With r2SCAN+rVV10 with HSE06 band edges, we obtain for rhombohedral Ca2PI(10-14) on top of cubic ZnS(110) a VBO (Ca2PI − ZnS) of 1.25 eV and a CBO (Ca2PI − ZnS) of 0.17 eV. Calculations on Hf3Fe4In in No. 166 with MACE-MPA-0 (machine-learned potential) (remark: without LO-TO splitting) yield a highest Γ-point phonon frequency of 218 1/cm. With r2SCAN+D3(BJ)-ATM, we obtain for V4ZnC2As in No. 187 a theoretical bandgap of 0.0 eV. Calculations on BaPb3S4 in No. 65 with r2SCAN+rVV10 yield an energy above the convex hull of 15 meV per atom, a cohesive energy Ec of 4.08 eV/atom, a theoretical density of 6.63 g/cm³ and a formation energy with SOC of -1.006 eV/atom. With r²SCAN, we obtain for MgAg5Ga6 in No. 12 a mean Bader atomic volume of magnesium of 6.2 Å3, a mean Bader atomic volume of silver of 19.0 Å3 and a mean Bader atomic volume of gallium of 17.9 Å3. Calculations on Cm5Tc2O12 in No. 12 with r²SCAN yield an electric field gradient Vzz at Tc of 9.78 ×10²¹ V/m², an EFG asymmetry (Tc) of 0.71, a modulus of the technetium nuclear quadrupole coupling e²Qq/h of 30.5 MHz and a highest-frequency Tc NQR line of 4.87 MHz. With LDA, we obtain for Pt2B in No. 58 a theoretical bandgap of 0.0 eV. With r²SCAN, we obtain for inverse spinel magnesium gallate in No. 74 a 44 component of the elastic stiffness tensor in Voigt notation of 135 GPa, a 55 component of the elastic stiffness tensor in Voigt notation of 126 GPa and a 66 component of the elastic stiffness tensor in Voigt notation of 69.4 GPa. With r²SCAN, we obtain for CaPtGa2O5 in No. 11 a volume of 12 Å³ per atom. Calculations on YSc2Zn in No. 71 with r²SCAN yield a volume of 24 Å³ per atom. With HSE, we obtain for Cd5Cu in No. 164 a minimum optical phonon frequency ω_min at the Γ point (imaginary modes negative) of 16.35 1/cm. Calculations on ScCuSn in No. 186 with HSE yield a theoretical bandgap of 0.0 eV. With r2SCAN+U, we obtain for Li3Fe3O8 in No. 12 an electron effective mass mn* (density of states) of 1.1 mₑ, an effective DOS Nc (T = 300 K) of 2.9e+19 cm^-3, a CB1–CB2 separation within the CBM spin channel of 0.14 eV, an energy of the opposite-spin conduction band minimum above the CBM of 0.54 eV, a hole eff. mass of 1.9 mₑ and a hole DOS effective mass of 1.4 mₑ. Calculations on the ZnSe0.0625Te0.9375/CdS0.75Te0.25 heterojunction, strained to ZnTe (001) with HSE06 + SOC yield a CBO (CdS0.75Te0.25 − ZnSe0.0625Te0.9375) of -1.115 eV, a VBO (ZnSe0.0625Te0.9375 − CdS0.75Te0.25) of 0.636 eV, a theoretical bandgap of ZnSe0.0625Te0.9375 of 1.892 eV and a theoretical bandgap of CdS0.75Te0.25 of 1.414 eV. With BEEF-vdW, we obtain for Co substituting for Ni in NiTa2O6 in P42/mnm (1 in 4) (remark: doubtful: the moment doesn't fit the electron count, so bands are partly filled on this k-mesh) a net spin magnetization integrated over the cell of 7.16 Bohr magnetons and a largest local spin magnetic moment μ_spin of 1.576 Bohr magnetons. Calculations on Ti3ZnN in No. 63 with r²SCAN yield a rigidity modulus of 106 GPa, a Young modulus of 260 GPa, a lateral contraction ratio ν of 0.23, a theoretical density of 5.48 g/cm³, an inverse volume compressibility of 159 GPa and a universal anisotropy index A^U of 0.11. Experimentally, Al4GeO8 (phase not stated) has a density of 3.63 g/cm³. Calculations on Al4GeO8 in No. 12 with HSE yield a theoretical min. direct gap of 6.05 eV, a theoretical Eg^SOC of 5.99 eV, a theoretical density of 4.00 g/cm³ and a ΔE vs. competing phases of 13 meV per atom. With r²SCAN, we obtain for Hf4InGaC2 in No. 187 a bulk modulus of 144 GPa. Calculations on YCoSn in No. 189 with r²SCAN yield a max. atomic-sphere spin moment ms of 1.57 Bohr magnetons and an altermagnetic stabilisation energy, min E_other − min EAM of -39 meV per magnetic atom. Calculations on Y vacancy in La2YRhO6 in P21/c (in the growth that favours it most) with r2SCAN with HSE06 band edges (remark: further charges may be stable) yield a ΔEf(q = -2) with the Fermi energy at the VBM of 2.91 eV and a ΔEf(q = -3) with the Fermi energy at the VBM of 3.90 eV. Calculations on the (010) surface of BaCd in Cmcm with r2SCAN+rVV10 yield a surface energy σ of 0.4 J m-2. Calculations on CrAu5 in No. 6 with GGA-PBEsol yield an electronic density of states near the Fermi level (within about 0.4 eV) of 0.409 states/eV per atom and a largest local spin magnetic moment μ_spin of 3.559 Bohr magnetons. With r²SCAN, we obtain for Mo2AlC MAX phase in No. 194 an electric field gradient Vzz at Mo of 1.63 ×10²¹ V/m², an EFG asymmetry (Mo) of 0.00, a modulus of the molybdenum nuclear quadrupole coupling e²Qq/h of 0.867 MHz, a highest-frequency Mo NQR line of 0.260 MHz, an electric field gradient Vzz at Al of -3.99 ×10²¹ V/m² and an EFG asymmetry (Al) of 0.00. Calculations on C12H28Cl2CuN4O2 in No. 2 with r2SCAN+rVV10 yield a formation energy of -0.3 eV/atom.